Calculated properties

[HSE06 + spin-orbit coupling] tetragonal Cu2BeGeS4 [I-42m], p-type conduction: S (300 K, doping 1e+18 cm⁻³) = 536 uV/K, S (300 K, doping 1e+19 cm⁻³) = 339 uV/K, S (300 K, doping 1e+20 cm⁻³) = 156 uV/K, S (300 K, doping 1e+21 cm⁻³) = 49 uV/K
[r²SCAN] orthorhombic CaAcRhZn [Amm2]: zz component of the Rh electric-field-gradient tensor in its principal axis system = 6.11 ×10²¹ V/m², EFG asymmetry (Rh) = 0.80, zz component of the Zn electric-field-gradient tensor in its principal axis system = -3.87 ×10²¹ V/m², EFG asymmetry (Zn) = 0.93, modulus of the zinc nuclear quadrupole coupling e²Qq/h = 11.4 MHz, position of the highest-frequency peak in the zinc NQR spectrum = 3.05 MHz
[SCAN+rVV10] orthorhombic RbCa2Cl5 [Immm] (remark: doubtful): directional harmonic mean hole mass ⟨1/m_h*⟩⁻¹ = 2.427 mₑ
[r²SCAN] tetragonal Ti5VMn4 [P4/mmm]: Ti 3d orbital occupancy per atom = 3.0, normalized first moment of the occupied Ti 3d projected density of states about E_F = -1.64 eV, V 3d orbital occupancy per atom = 3.9, normalized first moment of the occupied V 3d projected density of states about E_F = -1.55 eV, Mn 3d orbital occupancy per atom = 5.8, normalized first moment of the occupied Mn 3d projected density of states about E_F = -2.09 eV
[r²SCAN] tetragonal Al4C2SeS [I-4]: rms atomic displacement of aluminum per Cartesian direction at 298 K = 0.073 Å, rms atomic displacement of carbon per Cartesian direction at 298 K = 0.071 Å, rms atomic displacement of selenium per Cartesian direction at 298 K = 0.070 Å, rms atomic displacement of sulfur per Cartesian direction at 298 K = 0.072 Å
[r²SCAN] PdAlSi [F-43m]: Drude plasma frequency = 7.49 eV, root-mean-square Fermi velocity = 10.4 ×10⁵ m/s, ρ_0λ product = 9.62 ×10⁻¹⁶ Ω m²
[r²SCAN] orthorhombic YMgScS4 [Imma], at T = 600 K: κ_ph = 4.0 W/mK, κ_L (isotopically pure) = 4.0 W/mK, polycrystalline lattice thermal conductivity (100 nm grain size) = 2.6 W/mK, phonon thermal diffusivity = 2.3 mm²/s, volumetric heat capacity at constant volume = 1.74 MJ/(m³ K), mode-heat-capacity-weighted average anharmonic linewidth as a percentage of frequency = 2.6
[the RPA on formation and cohesion (on r²SCAN's orbitals)] orthorhombic Ca2Sn: E_coh (RPA) = 2.85 eV/atom
[r²SCAN] orthorhombic Rh2ZnB [Cmcm]: elastic stiffness constant C44 = 106 GPa, elastic stiffness constant C55 = 78.3 GPa, elastic stiffness constant C66 = 100 GPa
[r²SCAN+U] rhombohedral Sr4NiO6 [R-3c]: average on-site force constant of Sr = 137 N/m, average on-site force constant of Ni = 428 N/m, average on-site force constant of O = 144 N/m
[r²SCAN] orthorhombic LaRhGe [Pnma]: D_calc = 8.41 g cm⁻³, cohesive energy per atom = 5.36 eV/atom, density of states at the Fermi energy = 0.518 per eV per atom
[r²SCAN] orthorhombic Bi4Ti3O12 [Aea2]: average net Bader charge per Bi atom = 1.98 e, average net Bader charge per Ti atom = 2.31 e, average net Bader charge per O atom = -1.24 e
[HSE] Cu2CrF6 [Pnnm]: calculated min. direct gap = 0.39 eV
[PBEsol+DMFT] trigonal W4V2CN [P-3m1], cell parameters taken from Ti4V2CN: calculated E_gap = 0.00 eV
[r²SCAN] cubic Zn2In [Fd-3m]: unscreened Drude ħω_p = 10.92 eV, lowest bulk plasmon energy = 11.67 eV, −ε_1/ε_2 at 633 nm = 5.6, solar absorptance α_s (opaque) = 5 %, T_lum (film thickness 10 nm) = 14 %, mean interband ε″ (800–2500 nm) = 79
[r²SCAN+rVV10 shifted to the HSE06 gap] monoclinic C6H16Ag2Cl4N2 [P21/c]: index of refraction at 589 nm along a principal axis tilted 10° from a = 1.73, refractive index n along [010] at λ = 589 nm = 1.76, RI at 589 nm (19° from the c axis) = 1.76
[r²SCAN+U] monoclinic Li2MnF4 [C2/c] (remark: the magnetic order is undecided): maximum local moment m_max = 4.23 μ_B, net magnetization = 0.77 T, E(lowest non-FM order) − E(FM) = 0.0 meV per magnetic atom
[r²SCAN+rVV10 with HSE06 band edges] monoclinic InSiSe3 [C2/m], Se monovacancy (V_Se), 4i, frac. coords. 0.31 0 0.39, growth conditions minimizing the defect's E_form (remark: further charges may be stable; From another starting structure this defect rearranged the whole cell, so a lower form exists, its energies are upper limits, and its levels may be wrong): defect formation energy at the valence band maximum (q = +2) = 1.08 eV, defect formation energy at the valence band maximum (q = +1) = 1.10 eV, defect formation energy at the valence band maximum (q = 0) = 1.31 eV
[r²SCAN] HfRh2Zn [P4/mmm]: formation energy per atom = -0.88 eV/atom
[r²SCAN] hexagonal BaLaPd8B2 [P6/mmm]: wavelength of the reflectance dip = 720 nm, reflectivity at the bottom of the spectral dip = 48 %
[r²SCAN+rVV10 with HSE06 band edges] Fm-3m Cu(100) on R-3m NaLuS2(10-14), fit 3 (remark: this method failed a lab check: a barrier's change between two metals on one substrate): Schottky barrier to the conduction band = 0.717 eV, Schottky barrier to the valence band = 2.53 eV
[HSE] MgMnTeO6 [P312] (remark: not the ground state): largest on-site spin moment = 2.727 μ_B
[HSE06 + spin-orbit coupling] cubic Pd3TlH [Pm-3m], CB electrons: S (300 K, doping 1e+18 cm⁻³) = 8 uV/K, S (300 K, doping 1e+19 cm⁻³) = 8 uV/K, S (300 K, doping 1e+20 cm⁻³) = 8 uV/K, S (300 K, doping 1e+21 cm⁻³) = 5 uV/K
[r²SCAN+rVV10] trigonal NiPd2Te6 [P-31m]: bulk modulus B = 60 GPa
[vdW-DF] CaPdAuZn [R3m], on the lattice of CaPdCuZn: D(E) averaged from about 0.2 eV below to about 0.2 eV above E_F = 0.343 states/eV per atom, average Fermi velocity = 7.942 10⁵ m/s
[r²SCAN+rVV10] rhombohedral LaAlO3 (01-12)/Pt (100) stack (remark: this method missed its lab check): out-of-plane static ε_r of the film = 26.2
[r²SCAN+rVV10 with HSE06 band edges] ZnTe (110) with a LaCuOSe (100) overlayer: valence-band edge of the film above that of the substrate = 0.27 eV, conduction-band edge of the film above that of the substrate = 0.86 eV
[r²SCAN with hybrid band edges] amorphous Ba0.8Nb0.2O1.11N0.12 on 4H-SiC (remark: a learned potential made the glass; this method failed a lab check: barrier for electrons): conduction-band edge of the insulator above that of the semiconductor = -0.295 eV
[r²SCAN+U] Li3MnTeO6 [C2]: magnitude of the Mn spin magnetic moment with spin-orbit coupling = 3.33 μ_B
[r²SCAN] monoclinic Sr2Ir2Ga3 [C2/m] (remark: metallic, and in good metals electrons carry most of the heat): ratio of bulk to shear moduli (K/G) = 2.17, longitudinal sound velocity = 3.95 km/s, S-wave velocity V_S = 2.11 km/s, mean sound velocity v_m = 2.36 km/s, T_D = 253 K, minimal lattice thermal conductivity (k_min) = 0.59 W/mK
[r²SCAN+rVV10] monoclinic SrGe2Br6 [C2/m]: D_calc = 4.146 g cm⁻³, average nearest-neighbor distance = 2.824 Å, lattice constant a = 17.20 Å, cell parameter along the b axis = 4.174 Å, lattice constant c = 8.031 Å, angle β between the conventional lattice vectors a and c = 98.24 °
[r²SCAN] sulvanite-type Cu3TaSe4 [P-43m]: lattice thermal conductivity along the a axis at 300 K from the Boltzmann transport equation with r2SCAN = 5.66 W/mK, lattice thermal conductivity along the b axis at 300 K (BTE, r2SCAN) = 5.66 W/mK, c-axis lattice thermal conductivity at 300 K from the Boltzmann transport equation with r2SCAN = 5.66 W/mK, r2SCAN BTE mean free path Λ_50 at 50% thermal conductivity accumulation at 300 K = 152.8 nm, κ_L (avg., isotopically pure, 300 K, r2SCAN-BTE) = 5.71 W/mK, four-phonon contribution to the total scattering rate of heat-carrying phonons at 300 K (BTE, r2SCAN) = 10.1 %